First-principles data

Sn2SeS (space group Pmc21); the study of doping limits (r²SCAN+rVV10, against HSE06's band edges); n-type doping limit below the conduction-band bottom: 0.02 eV; p-type doping limit above the valence-band top: -0.56 eV
La2CuTiS5 (space group Cmc21); r²SCAN shifted to the HSE06 gap; computed onset above band gap: 0.21 eV; onset of direct absorption at 10 per μm: 1.92 eV; direct absorption at 589 nm: 7.5 per μm; efficiency of an ideal solar cell 0.5 μm thick by direct absorption: 26.5 %
RuO4 (space group C2/c), at 2 GPa; HSE06+D3 (remark: doubtful); hole mass (harmonic mean over directions): 4.373 m_e
Ti2VO5 (space group C2/c); r²SCAN+U; energy above hull: 11 meV/atom; density: 4.40 g/cm³
ZnTi2Sn2O7 (space group C2/c); r²SCAN+rVV10; elastic constant (C44): 20.6 GPa; elastic constant (C55): 18.3 GPa; elastic constant (C66): 9.6 GPa; elastic constant (C15): -10.0 GPa; elastic constant (C25): 3.8 GPa; elastic constant (C35): -6.8 GPa
Li3BaReN3 (space group R-3); r2SCAN; energy above hull: 0.0 meV/atom; cohesive energy: 4.36 eV/atom; density: 6.25 g/cm³; formation energy with spin-orbit coupling: -0.764 eV/atom
Fe3Sn2S2 (space group R-3m); r2SCAN; mean interband ε2 from 800 to 2500 nm: 17
La3Mg7Ag2 (space group R-3m); r2SCAN; interband ε2 (3 eV): 8.1; interband ε2 (5 eV): 4.8